First-principles data

crystal, space group, system, method, median optical transition energy [eV]
cubic Cs2AgRhCl6, "Fm-3m, No. 225", -, DFT-PBEsol, 3.460
monoclinic ordered Si0.5Ge0.5, "P21, No. 4", 4:4 superlattice, HSEsol, 3.158